DFT results

* Nb2RuPt3Si4 (P-4m2), at 15 GPa: PBEsol+DMFT Sommerfeld coefficient 16.31 mJ/(mol K²)
* ZrNi4Ag (F-43m, cubic), biaxially strained by +1.2% in the (001) plane: PBEsol+DMFT Sommerfeld coefficient 14.364 mJ/(mol K²)
* ScPd2Ga4 (R-3m, rhombohedral): PBEsol+DMFT Sommerfeld coefficient 6.041 mJ/(mol K²)
* FeB2 (P6/mmm): PBEsol+DMFT Sommerfeld coefficient 9.324 mJ/(mol K²)
* Co4Pt5Ni4 (I4/m, tetragonal): PBEsol+DMFT Sommerfeld coefficient 215.9 mJ/(mol K²)
* HfWVTe6 (P3m1, trigonal): PBEsol+DMFT Sommerfeld coefficient 23.022 mJ/(mol K²)
* Y2RuNiZn (Imm2, orthorhombic), biaxially strained by +1% in the (001) plane: PBEsol+DMFT Sommerfeld coefficient 9.860 mJ/(mol K²)
* PdSeI2 (P21/m): PBEsol+DMFT Sommerfeld coefficient 1.244 mJ/(mol K²)
* Cu3AlS4 (I-42m): PBEsol+DMFT Sommerfeld coefficient 15.800 mJ/(mol K²)
* Co3Cu(1 1 0) surface (P4/mmm, tetragonal), thickness t = 3.5 Å: PBEsol+DMFT Sommerfeld coefficient 138.60 mJ/(mol K²)
* CoGa2Al6(0 0 1) surface (Immm, orthorhombic), thickness t = 18.7 Å: PBEsol+DMFT Sommerfeld coefficient 8.028 mJ/(mol K²)
* RhPd4 (C2/m, monoclinic): PBEsol+DMFT Sommerfeld coefficient 23.790 mJ/(mol K²)